Computed values

According to HSE, Ni2Pt3Co2 [I4mm] has a magnetic moment of 1.01 μB/atom.
At the r2SCAN+U+rVV10 level, MnAgBr4 [C2/m] shows a magnetic moment of 0.67 μB/atom.
According to r²SCAN, Ni7Ge [Fm-3m] has a magnetic moment of 0.48 μB/atom.
According to r2SCAN+rVV10, AmCsTe2 [R-3m] has a magnetic moment of 1.50 μB/atom.